r²SCAN predicts that Pd2AuZn (space group Fm-3m) has a mean Bader charge (Pd) of -0.15 e, a mean Bader charge (Au) of -0.27 e and a mean Bader charge (Zn) of 0.57 e.
r²SCAN predicts that NpOSe (space group P4/nmm) has a mean Bader charge (Np) of 2.23 e, a mean Bader charge (O) of -1.26 e and a mean Bader charge (Se) of -0.96 e.
r²SCAN+rVV10 gives C10H6CrO5 (space group P-1) a mean Bader charge (Cr) of 1.19 e, a mean Bader charge (H) of 0.22 e, a mean Bader charge (C) of 0.37 e and a mean Bader charge (O) of -1.23 e.
r²SCAN gives Ti2Ru (space group Cmcm) a mean Bader charge (Ti) of 0.93 e and a mean Bader charge (Ru) of -1.87 e.
r²SCAN gives Ta4AuSiC2 (space group P-6m2) a mean Bader charge (Ta) of 1.55 e, a mean Bader charge (Au) of -1.17 e, a mean Bader charge (Si) of -0.98 e and a mean Bader charge (C) of -2.03 e.
r²SCAN+U gives TlNpF5 (space group Immm) a mean Bader charge (Tl) of 0.93 e, a mean Bader charge (Np) of 2.79 e and a mean Bader charge (F) of -0.74 e.
r²SCAN predicts that MgAg6Ga (space group P4/mmm) has a mean Bader charge (Mg) of 1.57 e, a mean Bader charge (Ag) of -0.30 e and a mean Bader charge (Ga) of 0.24 e.
r²SCAN predicts that Zr3Mn2Pt (space group P4/mmm) has a mean Bader charge (Zr) of 1.18 e, a mean Bader charge (Mn) of -0.87 e and a mean Bader charge (Pt) of -1.80 e.
r²SCAN predicts that Y6PN2S2 (space group C2/m) has a mean Bader charge (Y) of 1.57 e, a mean Bader charge (P) of -2.03 e, a mean Bader charge (N) of -2.07 e and a mean Bader charge (S) of -1.61 e.
r²SCAN gives Y3Ir2 intermetallic (space group P-3m1) a mean Bader charge (Y) of 1.58 e and a mean Bader charge (Ir) of -2.36 e.
r²SCAN+rVV10 gives magnesium cadmium selenide (Mg2CdSe3) (space group Cc) a mean Bader charge (Mg) of 1.65 e, a mean Bader charge (Cd) of 0.81 e and a mean Bader charge (Se) of -1.37 e.
r²SCAN+U gives sodium plutonium chloride (NaPuCl5) (space group C2/c) a mean Bader charge (Na) of 0.90 e, a mean Bader charge (Pu) of 2.32 e and a mean Bader charge (Cl) of -0.64 e.
r²SCAN+rVV10 predicts that Be2Te7Cl6 (space group Pnnm) has a mean Bader charge (Be) of 1.72 e, a mean Bader charge (Te) of 0.22 e and a mean Bader charge (Cl) of -0.83 e.
r²SCAN predicts that TiPdZn intermetallic (space group I4mm) has a mean Bader charge (Ti) of 1.36 e, a mean Bader charge (Pd) of -1.06 e and a mean Bader charge (Zn) of -0.29 e.
r²SCAN+U+rVV10 gives Ni5(TeO3)4Br2 (space group C2/c) a mean Bader charge (Ni) of 1.35 e, a mean Bader charge (Te) of 2.33 e, a mean Bader charge (Br) of -0.65 e and a mean Bader charge (O) of -1.23 e.
r²SCAN gives ruthenium rhodium copper germanide (RuRhCuGe) (space group F-43m) a mean Bader charge (Ru) of -0.24 e, a mean Bader charge (Rh) of -0.41 e, a mean Bader charge (Cu) of 0.24 e and a mean Bader charge (Ge) of 0.41 e.